First-principles data

Compound, Symmetry, Functional, Remark, Result, measured
"crystalline IrW/a-HfO2, with 4.5 interfacial O atoms per nm²", -, r2SCAN with HSE06 band edges, a learned potential made the glass; doubtful, p-type Schottky barrier height 3.137 eV, -
YSnO2N, P63cm, r2SCAN shifted to the HSE06 gap, -, ordinary-ray index of refraction at a wavelength of 589 nm 2.20; refractive index for 589 nm light polarised parallel to the c-axis 2.13, -
O3 Pb1 Zr1, Amm2, r2SCAN meta-GGA, has imaginary modes, high-frequency dielectric constant 5.49; refractive index 2.34; birefringence magnitude 0.084; optical reflectivity at photon energies below Eg 0.161; αe 10.5 Å³ per formula unit; highest longitudinal-optic (LO) polar mode frequency 679 cm^-1, "O3 Pb1 Zr1 (Pbam): electronic permittivity = 4.8, refractive index = 2.2 (at 589 nm, greatest principal value)"
Rh1 Sn1 Th1, P-62m, r2SCAN meta-GGA, -, average partial charge on thorium by Bader partitioning 1.66 e; average partial charge on rhodium by Bader partitioning -1.38 e; average partial charge on tin by Bader partitioning -0.28 e, -
Nb1 S4 W1, Pm, r2SCAN+rVV10, -, stiffness coefficient c11 223 GPa; stiffness coefficient c12 58.3 GPa; stiffness coefficient c13 8.8 GPa; stiffness coefficient c22 224 GPa; stiffness coefficient c23 8.5 GPa; stiffness coefficient c33 53.4 GPa, -
Ba2 Nb1 O6 Sr1, C2/m, r2SCAN meta-GGA, -, number of 5p electrons per barium atom in filled states 5.9; occupied Ba 5p band centre relative to EF -10.59 eV; number of 4d electrons per niobium atom in filled states 2.5; occupied Nb 4d band centre relative to EF -2.98 eV; number of 2p electrons per oxygen atom in filled states 5.1; occupied O 2p band centre relative to EF -1.48 eV, -
I4 Nb1 Se48 Ta11, P2, MVS, "doubtful: the cells may differ in a second way, such as a distortion that only some of them made, so their differences needn't come from the stated change", computed band-gap energy 0.5 eV, -
Ga2 S2 Se1, Cc, r2SCAN meta-GGA, -, one-dimensional rms displacement of Ga atoms at 298 K 0.105 Å; one-dimensional rms displacement of Se atoms at 298 K 0.101 Å; one-dimensional rms displacement of S atoms at 298 K 0.114 Å, -